At the r2SCAN level, ScPdZn3 in Pm-3m shows an ε_1 at 633 nm of -9.4 and an imaginary part of the dielectric function at 633 nm of 10. According to r2SCAN with spin–orbit coupling, electrons in Sr4SbPO in I4mm has a peak thermoelectric power factor per relaxation time at room temperature of 2.7 ×10¹⁰ W/(m K² s) and a peak thermoelectric power factor per relaxation time at 600 K of 7.2 ×10¹⁰ W/(m K² s). At the PET-OMat-S (machine-learned potential) level, In₅GaP₆ in No. 156 shows a min. optical phonon freq. at Γ (imag. as negative) of 35.27 cm⁻¹. According to r2SCAN, Sr₆In₂N in No. 225 (remark: metallic, and in good metals electrons carry most of the heat) has a K/μ of 1.58, a longitudinal acoustic velocity of 3.44 km/s, a shear sound velocity of 2.01 km/s, a Debye velocity of 2.23 km/s, a Debye temperature of 204 K and a κ_min of 0.39 W/m·K. According to HSE06, PtAu₂ in No. 12 has a min. optical phonon freq. at Γ (imag. as negative) of 76.76 cm⁻¹. At the r2SCAN+D3 level, CdCl2-type manganese(II) chloride (remark: D3 may have made this false) shows a computed direct band gap of 3.26 eV. At the r2SCAN level, TaW₅ in No. 65 (-2.4% uniaxial deformation along [001]) shows a lattice parameter a of 4.547 Å, a length of lattice vector b of 9.630 Å, a lattice parameter c of 4.396 Å, a ρ of 18.98 g/cm3, a mean NN distance of 2.712 Å and a shortest Ta–X distance (X in the first shell) of 2.730 Å. At the r2SCAN+rVV10 level, ordered Sr₀.₇₅Ca₀.₂₅Br₁.₅Cl₀.₅ in No. 12 shows an electron effective mass along [010] of 0.40 m_e, an electron mass in a direction 2° away from the perpendicular to the b–c plane of 0.42 m_e and an effective electron mass at 2° to the c direction of 0.54 m_e. At the r2SCAN level, Mn₄AuZnN₂ in No. 38 shows a magnitude of the N quadrupole coupling constant of 0.601 MHz and a highest N NQR frequency of 0.451 MHz. At the HSE06 level, Fe₂Am₂O₃Se₂ in No. 139 shows a computed direct band gap of 1.65 eV. According to r2SCAN with HSE06 band edges, a titanium interstitial defect in 2H-aluminum nitride has an E(3+/4+) - E_VBM of 1.05 eV, an E_CBM - E(3+/4+) of 4.54 eV, an E(2+/3+) - E_VBM of 2.34 eV, an E_CBM - E(2+/3+) of 3.26 eV, an E(+/2+) - E_VBM of 3.96 eV and an E_CBM - E(+/2+) of 1.64 eV. According to HSE06, the magnesium–hydrogen complex (Mg_Zn–Hᵢ) in InGaZnO₄ (IGZO) in No. 10 (chemically ordered alloy) has an E_b (energy released on pairing) for Fermi energy at the valence band edge of 0.01 eV, an E_b (energy released on pairing) for Fermi energy at mid-gap of 0.01 eV, an E_b (energy released on pairing) for Fermi energy at the conduction band edge of 0.01 eV and an E_b (energy released on pairing) for neutral defects of 0.01 eV. At the r2SCAN level, Mg₂RhSi₃ in No. 194 shows a Rh 4d orbital occupancy per atom of 8.7, an occupied Rh 4d band centre relative to E_F of -3.22 eV, a Si 3p orbital occupancy per atom of 3.2 and an occupied Si 3p band centre relative to E_F of -4.50 eV. According to r2SCAN, ordered SrIn₀.₅Ga₃.₅ in No. 115 has an unscreened plasma energy of the conduction electrons of 4.30 eV, a smallest eigenvalue of the unscreened plasma frequency tensor of 2.47 eV, a ħω of the lowest plasmon of 12.61 eV, a solar absorptance at zero transmittance of 38 %, a visible light transmission (VLT) through a 10 nm film of 16 % and a width of the energy range where the principal components of Re ε differ in sign of 0.21 eV. According to r2SCAN, HfCuGa in No. 194 has an unscreened plasma energy of the conduction electrons of 4.97 eV, a smallest eigenvalue of the unscreened plasma frequency tensor of 4.80 eV, a ħω of the lowest plasmon of 14.38 eV, a −ε_1/ε_2 at 633 nm of 0.02, a solar absorptance at zero transmittance of 49 % and a visible light transmission (VLT) through a 10 nm film of 36 %. According to r2SCAN, LuAuO2 in R-3m has an enthalpy of formation of -2.42 eV/atom. At the r2SCAN level, lukkulaisvaaraite (Ag₂Pd₁₄Te₉) shows an Ag 4d orbital occupancy per atom of 9.9, an occupied Ag 4d band centre relative to E_F of -4.36 eV, a Pd 4d orbital occupancy per atom of 9.3, an occupied Pd 4d band centre relative to E_F of -2.87 eV, a Te 5s orbital occupancy per atom of 1.8 and an occupied Te 5s band centre relative to E_F of -12.20 eV. At the r2SCAN+U shifted to the HSE06 gap level, Fr₂RbMnO₄ in No. 44 shows a refractive index in the long-wavelength limit of 1.81, a high-frequency dielectric constant of 3.27, a refractive index at a wavelength of 589 nm of 1.86, a birefringence in the long-wavelength limit of 0.013, a birefringence at a wavelength of 589 nm of 0.014 and an Abbe's number of 21. At the HSE06 level, Cs₂PbHgCl₆ in No. 225 (-1.2% uniaxial deformation along [111]) shows a computed E_gap of 2.21 eV. At the r2SCAN shifted to the HSE06 gap with spin–orbit coupling level, KPb₂LaCl₈ in No. 47 shows an index of refraction along a at a wavelength of 589 nm of 2.01, a refractive index for 589 nm light polarised parallel to the b-axis of 2.03 and a RI at 589 nm (along c) of 2.03. According to HSE06, BSi₂P in No. 122 has a min. optical phonon freq. at Γ (imag. as negative) of 214.8 cm⁻¹. At the r2SCAN+rVV10 level, Cs₂SrUSe₄ in No. 10 shows a V_zz(Sr) of 2.83 ×10²¹ V/m², a Sr-site field-gradient asymmetry parameter of 0.70, a magnitude of the Sr quadrupole coupling constant of 20.8 MHz and a highest Sr NQR frequency of 3.33 MHz. At the r2SCAN level, La₃InO₆ in No. 36 (calculated at 600 K) shows a lattice thermal conductivity of 1.8 W/m·K, a lattice contribution to thermal conductivity in the isotopically pure limit of 1.8 W/m·K, a lattice thermal conductivity at a grain size of 100 nm of 1.5 W/m·K, a lattice component of thermal diffusivity of 0.74 mm²/s, a C_V per unit volume of 2.41 MJ/(m³ K) and a mode-heat-capacity-weighted average anharmonic linewidth as a percentage of frequency of 6.0. According to HSE06, RbCr₂SnO₈ in No. 12 has a computed bandgap E_g for a single spin orientation of 4.42 eV. At the PBEsol level, an arsenic-for-nitrogen substitution (next to 3 Mo and 3 V) in V₃Mo₅N₈ in No. 164 (on 1 of 16 sublattice sites) shows a substitution energy E_sub of 4.04 eV. At the r2SCAN+rVV10 level, Sb3Br2F16 in C2/c shows a magnetization M of 0.05 Bohr magnetons per atom. According to HSE06, GaAsSeS3 in P1 has a computed E_gap of 2.29 eV. At the r2SCAN level, ordered Sn₀.₁₂₅Ge₀.₈₇₅ in No. 215 shows a Sn 5s orbital occupancy per atom of 1.3, an occupied Sn 5s band centre relative to E_F of -8.05 eV, a Sn 5p orbital occupancy per atom of 2.5, an occupied Sn 5p band centre relative to E_F of -3.52 eV, a Ge 4s orbital occupancy per atom of 1.3 and an occupied Ge 4s band centre relative to E_F of -9.30 eV. According to HSE06, Mg₂AuInS₄ in No. 121 ((001) plane strained biaxially by +3%) has a computed smallest direct gap of 2.208 eV, an energy relative to the unstrained structure of 6.956 meV atom⁻¹ and a mean in-plane normal stress in the tension-positive convention of 1.590 GPa. At the r2SCAN level, TaNbAg₃ in No. 63 shows a min. optical phonon freq. at Γ (imag. as negative) of 69.16 cm⁻¹. At the r2SCAN+U level, CsBaNpBr₆ in No. 163 shows a VBM offset between the two spin channels of 1.56 eV and an energy of the other spin channel's band edge above the conduction band minimum of 0.84 eV. According to HSE06 with spin–orbit coupling, electrons in YAgW2O8 in C2/m has a 900 K Seebeck coefficient when doped to 1e+18 carriers per cubic centimeter of -788 μV K⁻¹, a 900 K Seebeck coefficient when doped to 1e+19 carriers per cubic centimeter of -589 μV K⁻¹, a 900 K Seebeck coefficient when doped to 1e+20 carriers per cubic centimeter of -391 μV K⁻¹ and a 900 K Seebeck coefficient when doped to 1e+21 carriers per cubic centimeter of -190 μV K⁻¹.